Q: What does DFT-HSE06 give for interstitial Ni in Pb2ZrTiO6 (space group R3m) (remark: further charges may be stable)?
A: The zero phonon line (hole capture at charge +1) is 2.10 eV, the relaxation energy (hole capture at charge +1) is 1.27 eV, the mean phonon energy (hole capture at charge +1) is 56 meV, the lower bound on the Huang Rhys factor (hole capture at charge +1) is 22.6, the classical barrier to nonradiative capture (hole capture at charge +1) is 0.14 eV and the emission peak if radiative (hole capture at charge +1) is 0.83 eV.

Task: estimate the r2SCAN+D3(BJ) result for Zr2SSe2Te (space group P3m1).
Answer: density of states within about 0.2 eV of the Fermi level 0.191 states/eV per atom

Task: estimate the r2SCAN+rVV10 result for F8PdZr (space group Pc).
Answer: net magnetic moment 0.00 μB per atom

Q: What does DFT-r2SCAN give for ZrTaN2 (space group P63/mmc)?
A: The net magnetic moment is 0.00 μB per atom.

Task: estimate the r2SCAN+rVV10 result for a Pm-3m TmTl(110)/Fm-3m TaN(100) junction.
Answer: work of separation 2.21 J/m², shortest distance across 2.30 Å and contact potential 0.898 eV

Q: What does DFT-r2SCAN give for a neutral Rh vacancy in BaRh2Ge2 (space group I4/mmm) (Rh-rich)?
A: The unrelaxed formation energy is 2.50 eV and the change of net moment is 0.0 μB.

Q: What does DFT-r2SCAN give for AcO8Pd6Rb (space group Pm-3)?
A: The colour CIELAB (L*) is 65, the colour CIELAB (a*) is -1, the colour CIELAB (b*) is -5 and the colour CIELAB (C*) is 5.

Task: estimate the DFT-PBEsol result for FeInNbRu (space group F-43m) (remark: without LO-TO splitting).
Answer: highest zone-center phonon frequency 233 cm⁻¹

Task: estimate the r2SCAN + SOC result for electron transport in pentahydrite (MgSO4·5H2O).
Answer: Seebeck coefficient at 300 K (doping 1e+18 per cm³) -408 μV/K, Seebeck coefficient at 300 K (doping 1e+19 per cm³) -217 μV/K and Seebeck coefficient at 300 K (doping 1e+20 per cm³) -71 μV/K

Task: estimate the r2SCAN with HSE06 band edges result for Bi on Sc's site in BiScO3 (space group C2/c) (site 4c at 0.25 0.25 0) (remark: further charges may be stable).
Answer: zero phonon line (hole capture at charge +1) 2.02 eV, relaxation energy (hole capture at charge +1) 1.13 eV, mean phonon energy (hole capture at charge +1) 50 meV and emission width at 300 K (hole capture at charge +1) 0.65 eV

Q: What does r2SCAN+rVV10 give for an I41/amd Zr9S2(101)/Pbcn W2C(010) junction?
A: The work of separation is 5.07 J/m², the shortest distance across is 2.20 Å and the contact potential is -1.18 eV.

Q: What does DFT-r2SCAN give for Nb3O6Zr (space group R-3)?
A: The highest phonon frequency is 789 cm-1, the mean phonon frequency is 360 cm-1, the Debye temperature of the mean phonon frequency is 690 K, the widest phonon gap is 16 cm-1, the zero point energy is 66.9 meV/atom and the isochoric specific heat at 298 K is 0.411 J/(g K).

Q: What does r2SCAN+rVV10 give for CuRbScSe3 (space group P21/m)?
A: The field gradient Vzz (Rb) is -3.56 ×10²¹ V/m², the field gradient's asymmetry (Rb) is 0.69, the quadrupole coupling size (Rb) is 11.5 MHz, the highest NQR line (Rb) is 6.20 MHz, the field gradient Vzz (Cu) is -4.71 ×10²¹ V/m² and the field gradient's asymmetry (Cu) is 0.99.

Q: What does DFT-PBEsol give for ScZn2 (space group P6/mmm) (ε_biax = -2% in the (0001) plane)?
A: The lowest optical phonon at the zone centre (negative if imaginary) is 114.6 cm⁻¹.

Task: estimate the DFT-r2SCAN result for CaIr2SiZn (space group P4/nmm).
Answer: unscreened plasma energy of free electrons 3.35 eV, lowest plasmon 17.40 eV, plasmonic quality −ε1/ε2 at 633 nm 0.01, sunlight absorbed by an opaque piece 43 %, daylight through a 10 nm film 22 % and width of hyperbolic range 0.00 eV

Q: What does DFT-r2SCAN give for AsGePd5 (space group P4/mmm)?
A: The unscreened plasma energy of free electrons is 4.04 eV, the least unscreened plasma energy over polarisations is 3.89 eV, the plasmonic quality −ε1/ε2 at 633 nm is 0.29, the sunlight absorbed by an opaque piece is 39 %, the daylight through a 10 nm film is 20 % and the width of hyperbolic range is 0.00 eV.

Task: estimate the DFT (LDA) result for O2Pb (space group Pnnm) (at p = 3 GPa).
Answer: lowest optical phonon at the zone centre (negative if imaginary) 89.02 cm⁻¹

Task: estimate the DFT-HSE06 result for CrGaRhTi (space group F-43m).
Answer: theoretical band gap 0.00 eV

Q: What does DFT-r2SCAN give for Ca3CsNb4O13 (space group Pmc21)?
A: The density is 4.72 g/cm³, the energy above competing phases is 0 meV/atom, the cohesive energy is 6.39 eV/atom and the states at Fermi level is 0.09 per eV per atom.

Q: What does DFT-PBEsol give for CaYCo2Ge2 (space group C2/m)?
A: The volume is 18.2 Å³ per atom.

Task: estimate the DFT-r2SCAN result for Co2Ga3Sc2 (space group C2/m).
Answer: states at the Fermi level per eV per atom of its element (Sc 3d) 0.54, states at the Fermi level per eV per atom of its element (Co 3d) 0.54, states at the Fermi level per eV per atom of its element (Ga 4s) 0.026 and states at the Fermi level per eV per atom of its element (Ga 4p) 0.24

Experimentally, unstrained SnO (P4/nmm) has a band gap of 0.7 eV (indirect, approximate).
Task: estimate the r2SCAN+rVV10 result for SnO (space group Pmn21) (+2.25% shear strain between [100] and [010]).
Answer: theoretical band gap 1.66 eV

Q: What does DFT-PBEsol give for Ir4MgSc (space group F-43m) ([111] axis strained uniaxially by -1%)?
A: The density of states within about 0.2 eV of the Fermi level is 0.889 states/eV per atom, the energy relative to the unstrained cell is 1.542 meV/atom and the uniaxial stress, positive in tension is -3.071 GPa.

Task: estimate the r2SCAN+U result for AlCoMnO4 (space group P4122).
Answer: electrons per atom (filled shells, O 2p) 5.2 and band centre from the valence band top (filled shells, O 2p) -4.50 eV

Task: estimate the PET-MAD-S 1.6 (machine-learned potential) result for Al2AsGaInSb3 (space group Pm).
Answer: volume 28.9 Å³ per atom

Task: estimate the r2SCAN+rVV10 result for a F-43m ZnS(110)/P-4m2 InGaP2(001) [zincblende (100)] junction.
Answer: work of separation 0.551 J/m², shortest distance across 2.26 Å and interface dipole 0.598 eV

Q: What does TM give for Ag4CaMgSe8 (space group I-4) (remark: doubtful: the cell and its end members may not have kept one structure)?
A: The energy of mixing from CaAg2Se4 and MgAg2Se4 in the I41/a structure is 1.170 meV/atom.

Task: estimate the DFT-r2SCAN result for ordered Ga0.75Al0.25P (space group P-43m) (at 600 kelvin).
Answer: median free path (heat carriers) 350 nm, median speed (heat carriers) 3.4 km/s and median lifetime (heat carriers) 100 ps

Q: What does r2SCAN+rVV10 give for a C2/m Hf2Te(001)/P42/ncm AuI(001) junction (remark: this method failed a lab check: work of separation)?
A: The work of separation is 0.484 J/m².

Task: estimate the DFT-r2SCAN result for tetragonal O4SrW.
Answer: elastic constant (C16) -14.5 GPa

Task: estimate the DFT-r2SCAN result for C4HfNZr4 (space group I4/mmm).
Answer: formation energy -1.30 eV per atom

Q: What does DFT-r2SCAN give for Al5Ni4Ti (space group P4/mmm)?
A: The density of states within about 0.2 eV of the Fermi level is 0.472 states/eV per atom.